{"formula": "TiICl2", "sg": "P-1, no. 2", "xc": "r2SCAN+U+rVV10", "unit-cell volume [Å³]": 234.8, "number of formula units Z": 2}
{"formula": "Mg2PbGe3Sn2Se8", "sg": "C2/m", "xc": "r2SCAN meta-GGA", "conventional cell volume (Z = 2) [Å³]": 771.0}
{"formula": "Zr3Ni4Sn3 intermetallic", "sg": "P3m1, no. 156", "xc": "r2SCAN meta-GGA", "cell volume V (10 atoms) [Å³]": 176.4}
{"formula": "CaCuBi intermetallic", "sg": "P6_3mc, no. 186", "xc": "r2SCAN meta-GGA", "cell volume V [Å³]": 148.6, "number of atoms in the cell": 6, "volume per atom [Å³]": 24.76}
{"formula": "GaLiSTe", "sg": "I2_12_12_1, no. 24", "xc": "PET-OMAD-S (machine-learned potential)", "unit cell volume (Z = 4) [Å³]": 382.5}
{"formula": "WCo3 intermetallic", "sg": "I4/mmm, no. 139", "xc": "MACE-MPA-0 (machine-learned potential)", "cell volume [Å³]": 186.1, "number of atoms in the cell": 16}
{"formula": "fcc Ir", "sg": "Fm-3m", "xc": "MS2", "conventional cell volume (4 atoms) [Å³]": 55.82}
{"formula": "lithium scandium chloride LiScCl4", "sg": "P2/m, no. 10", "xc": "HSE06+D3", "unit cell volume [Å³]": 140.6, "number of atoms in the cell": 6, "volume per atom [Å³]": 23.44}
{"formula": "ScPtAl intermetallic", "sg": "P6_3/mmc, no. 194", "xc": "r2SCAN meta-GGA", "unit cell volume (6 atoms) [Å³]": 102.7, "volume per atom [Å³]": 17.11}
{"formula": "Ge7Sn", "sg": "R3, no. 146", "xc": "SevenNet-l3i5 (machine-learned potential)", "cell volume (hexagonal axes) [Å³]": 556.2, "number of formula units Z": 3, "volume per atom [Å³]": 23.18}
{"formula": "calcium magnesium rhodium oxide CaMgRh2O5", "sg": "P2_1/m, no. 11", "xc": "r2SCAN meta-GGA", "unit-cell volume [Å³]": 382.0, "number of formula units Z": 4}
{"formula": "Al2GaN3", "sg": "Immm", "xc": "r2SCAN meta-GGA", "cell volume V (12 atoms) [Å³]": 103.5, "volume per atom [Å³]": 8.629}
{"formula": "α-V2O5", "xc": "PET-MAD-S 1.6 (machine-learned potential)", "cell volume V [Å³]": 181.3, "number of atoms in the cell": 14, "volume per atom [Å³]": 12.95}
{"formula": "C25H31O2Rh", "sg": "P1", "xc": "r2SCAN+rVV10", "volume of the conventional unit cell (Z = 1) [Å³]": 495.0, "volume per atom [Å³]": 8.390}
{"formula": "tantalum sulfide TaS2", "sg": "P-6m2, no. 187", "xc": "r2SCAN+D3(BJ)", "unit-cell volume [Å³]": 232.3, "number of formula units Z": 4, "volume per atom [Å³]": 19.36}
{"formula": "Ti", "sg": "P6/mmm, no. 191", "xc": "PET-OMat-S (machine-learned potential)", "cell volume (3 atoms) [Å³]": 51.43, "volume per atom [Å³]": 17.14}
{"formula": "Mg2HfO4", "sg": "C2/m", "xc": "SevenNet-l3i5 (machine-learned potential)", "conventional cell volume (14 atoms) [Å³]": 182.9}
{"formula": "ZrTaW4 intermetallic", "sg": "P6_3mc, no. 186", "xc": "r2SCAN meta-GGA", "volume of the unit cell (12 atoms) [Å³]": 215.1, "volume per atom [Å³]": 17.93}
{"formula": "NbSiC2", "sg": "R3m", "xc": "PET-MAD-S 1.6 (machine-learned potential)", "unit cell volume (hexagonal axes) [Å³]": 146.3, "number of atoms in the cell": 12, "volume per atom [Å³]": 12.19}
{"formula": "V3Ti3C5N", "sg": "P4/mmm, no. 123", "xc": "HSE06 hybrid DFT", "unit-cell volume [Å³]": 110.5, "number of atoms in the cell": 12}
{"formula": "SrMgSi", "sg": "P4/nmm", "xc": "PET-OMAD-S (machine-learned potential)", "unit-cell volume [Å³]": 150.4, "number of atoms in the cell": 6, "volume per atom [Å³]": 25.07}
{"formula": "niobium ruthenium nitride NbRuN", "sg": "P4/nmm, no. 129", "xc": "PET-OMat-S (machine-learned potential)", "unit cell volume [Å³]": 73.61, "number of atoms in the cell": 6}
{"formula": "Hf4Al2CN", "sg": "P-3m1", "xc": "WC", "unit-cell volume [Å³]": 127.5, "number of formula units Z": 1}
{"formula": "sodium gold lead germanide Na2Au2PbGe", "sg": "Cm, no. 8", "xc": "PET-OMAD-S (machine-learned potential)", "volume of the unit cell [Å³]": 267.8, "number of atoms in the cell": 12}